{"compound": "Cr5Ge3", "space_group": "I4/mcm, #140", "method": "r²SCAN", "max. phonon frequency [cm⁻¹]": 279, "average phonon frequency ⟨ω⟩ [cm⁻¹]": 166, "Debye characteristic temperature from the first moment of the phonon spectrum [K]": 318, "max. phononic bandgap width [cm⁻¹]": 0, "ZPVE [meV/atom]": 30.9, "constant-volume specific heat (Cv, 298 K) [kJ/(kg K)]": 0.394}
{"compound": "ZnBa2Ge2", "space_group": "C2/m, #12", "method": "r²SCAN", "electric field gradient (EFG) Vzz at zinc nuclei [×10²¹ V/m²]": 8.30, "quadrupole asymmetry parameter for zinc": 0.11, "Zn quadrupolar coupling constant CQ (absolute value) [MHz]": 24.5, "highest Zn NQR frequency [MHz]": 7.33}
{"compound": "Bi4As2S3", "space_group": "P-3m1, #164", "system": "electrons", "method": "r2SCAN + SOC", "remark": "The undoped crystal's own electrons and holes change the coefficient by 10 μV/K or more up to 10¹⁹ per cm³ at 300 K, up to 10²⁰ at 600 K and up to 10²⁰ at 900 K, and the second set's often at heavier doping and lower temperature too. Those values, of which some even have their sign reversed, hang on the gap, and on giving electrons and holes the same relaxation time. r2SCAN usually makes a gap too narrow. HSE06 gives these bands a gap of 0.10 eV", "S at carrier concentration 1e+20 cm⁻³ and T = 600 K [uV/K]": -74}
{"compound": "AlIn2La3", "space_group": "P-3m1, #164", "method": "r²SCAN", "bare intraband plasma frequency ħω_p [eV]": 3.04, "smallest principal value of unscreened ħω_p [eV]": 2.81, "energy of the lowest-lying plasmon [eV]": 11.66, "quasi-static Q_LSPR (−ε1/ε2) at 633 nm": 0.09, "solar energy absorption of an opaque layer [%]": 38, "luminous transmittance of a 10 nm thick film [%]": 19}
{"compound": "MnS2O4As2F12", "space_group": "Fdd2, #43", "method": "r2SCAN+U shifted to the HSE06 gap", "refractive index n along [100] at λ = 589 nm": 1.52, "b-axis refractive index at 589 nm": 1.54, "nc(589 nm)": 1.48}
{"compound": "K5H(CN2)2", "space_group": "P4/ncc", "method": "derived from HSE06, and from the study of self-trapping (r2SCAN+rVV10, with the carrier's self-interaction removed), with any spin-orbit correction", "calculated bandgap with any SOC correction, minus the depth of the hole polaron level [eV]": 3.96}
{"compound": "CaZn3Sn4O12", "space_group": "Im-3", "method": "r²SCAN", "quadrupole asymmetry parameter for tin": 0.00, "electric field gradient (EFG) Vzz at oxygen nuclei [×10²¹ V/m²]": -6.96, "quadrupole asymmetry parameter for oxygen": 0.99, "O quadrupolar coupling constant CQ (absolute value) [MHz]": 4.31, "highest O NQR frequency [MHz]": 1.14}
{"compound": "ZnSiAs2", "space_group": "R3m", "system": "-2% biaxial strain in the (11-20) plane", "method": "HSE12", "atomic volume [A^3/atom]": 21.3}
{"compound": "Ga2BP3", "space_group": "P3m1, #156", "system": "uniaxially strained by +2.4% along [0001]", "method": "LDA", "calculated E_gap [eV]": 0.71}
{"compound": "MoV11", "space_group": "Immm, #71", "system": "uniaxial [010] strain of +1.5%, laterally clamped", "method": "r²SCAN", "average nearest-neighbor distance ⟨dNN⟩ [Å]": 2.574, "minimum distance from V to its nearest neighbors [Å]": 2.550, "longest center-to-vertex distance in the V coordination polyhedron [Å]": 3.051}
{"compound": "CrNiBiO5", "space_group": "P-1, #2", "method": "r2SCAN+U and HSE06", "wavenumber of the highest-lying longitudinal polar phonon [cm⁻¹]": 906}
{"compound": "SnBi2K2S6", "space_group": "C2/m, #12", "method": "r2SCAN+rVV10", "number of 3p electrons per potassium atom in filled states": 6.0, "normalized first moment of the occupied K 3p projected density of states about the VBM [eV]": -13.43, "number of 6s electrons per bismuth atom in filled states": 2.0, "normalized first moment of the occupied Bi 6s projected density of states about the VBM [eV]": -9.70, "number of 6p electrons per bismuth atom in filled states": 2.2, "number of 5s electrons per tin atom in filled states": 1.2}
{"compound": "Ni2FeV3P6O24", "space_group": "P1, #1", "method": "r2SCAN+U", "net spin moment [μ_B/atom]": 0.00}
{"compound": "AuK2PO4", "space_group": "P2_1/m, #11", "method": "r²SCAN", "remark": "without LO-TO splitting", "highest Γ-point phonon frequency [cm⁻¹]": 1139}
{"compound": "Al4BaO7", "space_group": "C2/c, #15", "system": "(001) slab, O-terminated, with O and Al2O beneath, from the bulk band edges", "method": "HSE06", "surface IP [eV]": 6.83}
{"compound": "ordered Mg0.5Hg0.5Te", "space_group": "I-42d, #122", "method": "HSE06 + SOC", "Seebeck coefficient at zero doping and T = 900 K [uV/K]": -477}
{"compound": "Y2AuMg", "space_group": "Fm-3m", "system": "-2% biaxial strain in the (111) plane", "method": "r²SCAN", "unit-cell edge length a [Å]": 7.279, "density [g/cc]": 6.880, "average nearest-neighbor distance ⟨dNN⟩ [Å]": 3.123, "minimum distance from Au to its nearest neighbors [Å]": 3.119, "longest center-to-vertex distance in the Au coordination polyhedron [Å]": 3.248, "εzz (z normal to the (111) plane) [%]": 1.538}
{"compound": "luzonite (Cu3AsS4)", "system": "As and Cu on each other's sites, charge: 0", "method": "r²SCAN", "formation energy of a pair of neighbouring anti-site defects [eV]": 1.66}
{"compound": "Co2NaTeO6", "space_group": "R3, #146", "method": "HSE06", "max. abs. magnetic moment per Co atom (within atomic spheres) [μB]": 2.60}
{"compound": "wolframite-type magnesium tungstate", "system": "F incorporated on the O sublattice, at (x, y, z) = (0.28, 0.39, 0.06), Wyckoff 4g", "method": "r2SCAN with HSE06 band edges", "remark": "further charges may be stable", "number of unpaired electrons in the +1 charge state": 0.00, "number of unpaired electrons in the 0 charge state": 1}
{"compound": "In5Bi3", "space_group": "Cmmm", "method": "r2SCAN+rVV10", "mean In Bader volume [Å³]": 26.7, "mean Bi Bader volume [Å³]": 31.0}
{"compound": "IrRuZrMg", "space_group": "F-43m, #216", "method": "r²SCAN", "Fermi-level DOS projected onto Zr 4d orbitals (per eV per Zr atom)": 0.66, "Fermi-level DOS projected onto Ru 4d orbitals (per eV per Ru atom)": 0.67, "Fermi-level DOS projected onto Ir 5d orbitals (per eV per Ir atom)": 0.35}
{"compound": "GaCoRuV", "space_group": "F-43m, #216", "method": "HSE06", "near-Fermi-level density of states (DOS, window half-width ≈ 0.2 eV) [states/eV per atom]": 0.310, "spin polarization around the Fermi energy [%]": 99.90, "maximum site-projected spin moment [μB]": 1.561}
{"compound": "Al2Cu9Zr3", "space_group": "Immm, #71", "method": "r²SCAN", "interband ε2 at 0.5 eV": 104, "interband ε2 at 0.75 eV": 61, "interband ε2 at 1 eV": 41, "interband ε2 at 1.25 eV": 28, "interband ε2 at 1.5 eV": 22, "interband ε2 at 2 eV": 17}